DFT results

WC gives NbRuCoAg [Pmmm] (remark: doubtful: the average over energy may be far from the value at the Fermi level itself, and can even change the other way) a degree of spin polarisation around E_F of -42.07 %.

PBEsol gives the (100) EuRh2Ge2 surface [I4/mmm] (thickness t = 4.1 Å) a degree of spin polarisation around E_F of 62.01 % and a max. atomic spin moment m_s of 6.758 μ_B.

r²SCAN predicts that a Sc atom occupying an Er lattice site (Sc_Er) in double perovskite Cs2NaErCl6 (1 of 4 replaced) has a degree of spin polarisation around E_F of -100 %, a net spin magnetic moment per cell of 9 μ_B and a max. atomic spin moment m_s of 2.918 μ_B.

HSE06 predicts that NbRu2Mn [Fm-3m] has a degree of spin polarisation around E_F of 57.82 % and a max. atomic spin moment m_s of 4.185 μ_B.